Simulation summary

Q: What does DFT (r2SCAN) give for Zr2AgZn16 in R3m?
A: The Drude plasma frequency is 3.85 eV, the root-mean-square Fermi velocity is 6.10 ×10⁵ m/s, the product of electrical resistivity ρ and carrier mean free path λ is 21.1 ×10⁻¹⁶ Ω m², the ωp,min is 3.84 eV, the largest principal value of ωp is 3.87 eV and the resistivity–mean free path product along the best axis is 20.7 ×10⁻¹⁶ Ω m².